{"compound": "Ni4Si4Ti3", "space_group": "Immm, no. 71", "method": "PET-OMat-S (machine-learned potential)", "unit cell volume [Å³]": 286.4, "number of formula units Z": 2}
{"compound": "Ga4P3Sb", "space_group": "I-42m, no. 121", "method": "PBEsol+D3(BJ)", "unit cell volume [Å³]": 348.5, "number of formula units Z": 2}
{"compound": "F6InLiMg", "space_group": "P4_2nm, no. 102", "method": "r2SCAN meta-GGA", "unit cell volume [Å³]": 210.4, "number of formula units Z": 2}
{"compound": "PtZnZr4", "space_group": "C2/m, no. 12", "method": "PET-OMat-S (machine-learned potential)", "unit cell volume (12 atoms) [Å³]": 243.5}
{"compound": "Ga2I8Mg", "space_group": "C2/m, no. 12", "method": "r2SCAN+rVV10", "unit cell volume (Z = 2) [Å³]": 861.7}
{"compound": "CaSi2B2O8", "space_group": "P21/c", "method": "r2SCAN meta-GGA", "unit cell volume [Å³]": 547.6, "number of atoms in the cell": 52, "volume per atom [Å³]": 10.53}
{"compound": "BaP6Pt", "space_group": "C2/m, no. 12", "method": "GGA-PBEsol", "unit cell volume [Å³]": 349.5, "number of atoms in the cell": 16}
{"compound": "Ni2Si", "space_group": "Pnma", "method": "r2SCAN meta-GGA", "unit cell volume [Å³]": 127.8, "number of atoms in the cell": 12}
{"compound": "CoCuS2", "space_group": "P2_1/m, no. 11", "method": "PBEsol+U", "unit cell volume [Å³]": 124.5, "number of atoms in the cell": 8, "volume per atom [Å³]": 15.56}
{"compound": "thenardite-type Cd2O4Si", "method": "r2SCAN, at 300 K with vibrations", "unit cell volume [Å³]": 709.0, "number of formula units Z": 8}
{"compound": "AlN4Sc3", "space_group": "Pmn2_1, no. 31", "method": "r2SCAN meta-GGA", "unit cell volume [Å³]": 183.5, "number of formula units Z": 2}
{"compound": "F6MoSr", "space_group": "C2/m, no. 12", "method": "r2SCAN+U", "unit cell volume [Å³]": 325.1, "number of atoms in the cell": 16}
{"compound": "CaMg2Y", "space_group": "Fm-3m, no. 225", "method": "r2SCAN meta-GGA", "unit cell volume (16 atoms) [Å³]": 468.2, "volume per atom [Å³]": 29.26}
{"compound": "Au3Ta4ZnZr4", "space_group": "I4mm, no. 107", "method": "r2SCAN+D3(BJ)-ATM", "unit cell volume (24 atoms) [Å³]": 451.6, "volume per atom [Å³]": 18.81}
{"compound": "Hf3Nb2", "space_group": "P3m1, no. 156", "method": "GGA-PBEsol", "unit cell volume [Å³]": 201.0, "number of atoms in the cell": 10}
{"compound": "B3GaN2Sb2", "space_group": "R3m, no. 160", "method": "rev-vdW-DF2", "unit cell volume (hexagonal axes) [Å³]": 333.9, "number of atoms in the cell": 24, "volume per atom [Å³]": 13.91}
{"compound": "PtIrSi2", "space_group": "Pmn21", "method": "GGA-PBEsol", "unit cell volume (Z = 2) [Å³]": 116.0}
{"compound": "Rb3Se2Te", "space_group": "P-62m, no. 189", "method": "r2SCAN+rVV10", "unit cell volume (Z = 2) [Å³]": 493.3}
{"compound": "CHf2N3Zr2", "space_group": "R3m, no. 160", "method": "GGA-PBEsol", "unit cell volume (hexagonal axes) [Å³]": 283.4, "number of atoms in the cell": 24}
{"compound": "GeSi7", "space_group": "Cm, no. 8", "method": "PBEsol+SOC", "unit cell volume [Å³]": 325.4, "number of formula units Z": 2}
{"compound": "B2CrO6Sc", "space_group": "R-3, no. 148", "method": "r2SCAN+U", "unit cell volume (hexagonal axes) [Å³]": 280.2, "number of atoms in the cell": 30}
{"compound": "CaO3Ru", "space_group": "I4/mcm, no. 140", "method": "r2SCAN meta-GGA", "unit cell volume (Z = 4) [Å³]": 228.6, "volume per atom [Å³]": 11.43}
{"compound": "Ag2Te3", "space_group": "Fdd2, no. 43", "method": "r2SCAN meta-GGA", "unit cell volume (Z = 8) [Å³]": 1243}
{"compound": "TiSnB2O3N2", "space_group": "P312", "method": "r2SCAN meta-GGA", "unit cell volume (18 atoms) [Å³]": 268.0}
{"compound": "Y2Mo3O12", "space_group": "Pba2", "method": "HSE06 hybrid DFT", "unit cell volume [Å³]": 1146, "number of formula units Z": 4}
{"compound": "Mn2Cu3", "space_group": "I4/mmm", "method": "GGA-PBEsol", "unit cell volume [Å³]": 122.8, "number of formula units Z": 2}
{"compound": "CuInSe2", "space_group": "R-3m, no. 166", "method": "optPBE-vdW", "unit cell volume (hexagonal axes, 12 atoms) [Å³]": 333.6, "volume per atom [Å³]": 27.80}
{"compound": "AgAu2NaO6Ti2", "space_group": "C2/m, no. 12", "method": "r2SCAN meta-GGA", "unit cell volume (Z = 2) [Å³]": 309.6}
{"compound": "I6KTa", "space_group": "C2/m, no. 12", "method": "PET-OMat-S+D3(BJ) (machine-learned potential)", "unit cell volume [Å³]": 655.4, "number of atoms in the cell": 16}
{"compound": "Al2BaTe4", "space_group": "I422, no. 97", "method": "DFT-LDA", "unit cell volume [Å³]": 461.3, "number of atoms in the cell": 14}
{"compound": "Bi3CrGeVO12", "space_group": "P21/m", "method": "r2SCAN meta-GGA", "unit cell volume [Å³]": 542.5, "number of formula units Z": 2}
{"compound": "AgCuP", "space_group": "F-43m, no. 216", "method": "optB86b-vdW", "unit cell volume (Z = 4) [Å³]": 193.4}